formula, space group, method, result
PtBi2, P31m, r2SCAN, volume of the conventional unit cell 241.1 Å³; number of formula units Z 3
Rh2CaBaSi2, P4mm, r2SCAN+rVV10, volume of the conventional unit cell (6 atoms) 141.8 Å³
PdBe2S3, P-4m2, HSE06, volume of the conventional unit cell (Z = 2) 189.0 Å³; volume per atom 15.75 Å³
Ca4S3Se, Pm-3m, r2SCAN, volume of the conventional unit cell 191.0 Å³; number of atoms in the cell 8
ThCr2Si2-type Ni2BaAs2, -, SCAN, volume of the conventional unit cell 198.2 Å³; number of atoms in the cell 10; volume per atom 19.82 Å³
Bi2RaF12, P1, r2SCAN, volume of the conventional unit cell 253.4 Å³; number of atoms in the cell 15
AlH2F, P4/mmm, SCAN, volume of the conventional unit cell 40.67 Å³; number of atoms in the cell 4
ZnHgCd2S4, R3m, PBEsol, volume of the conventional unit cell (hexagonal axes) 562.3 Å³; number of formula units Z 3
Ta4TiHf, F-43m, r2SCAN+rVV10+SOC, volume of the conventional unit cell 458.9 Å³; number of formula units Z 4
PbPdRhY, F-43m, r2SCAN, volume of the conventional unit cell 310.1 Å³; number of atoms in the cell 16
SnPtSc2, Fm-3m, r2SCAN, volume of the conventional unit cell (16 atoms) 321.0 Å³
GaAu2CdBa, I-4m2, r2SCAN+D3(BJ)-ATM+SOC, volume of the conventional unit cell 240.8 Å³; number of formula units Z 2